DFT results

tetragonal Al3Ni2Co2Hf (P-4m2, tetragonal) by MACE-MPA-0 (machine-learned potential) (remark: without LO-TO splitting) → highest phonon wavenumber at q = 0 (without LO–TO splitting) 324 cm-1
monoclinic ZrY5 (Cm, monoclinic) by r2SCAN meta-GGA → plasma energy ħω_p 1.82 eV, Fermi velocity v_F (rms) 2.14 ×10⁵ m/s, electrical resistivity times electron MFP 33.6 ×10⁻¹⁶ Ω m², smallest intraband plasma frequency 1.29 eV, highest plasma frequency ω_p in any direction 2.47 eV, ρλ product along the best axis 18.8 ×10⁻¹⁶ Ω m²
hexagonal CrZrMg2C2N2 (P6_3/mmc, hexagonal) by r2SCAN meta-GGA → calculated density 4.70 g/cc, E_hull (compound itself excluded from the hull) 66 meV atom⁻¹, cohesive energy 5.43 eV atom⁻¹, density of states at the Fermi level 0.09 per eV per atom
rhombohedral InFe2BiO6 (R3, rhombohedral) by r²SCAN+U → elastic stiffness constant C15 -6.7 GPa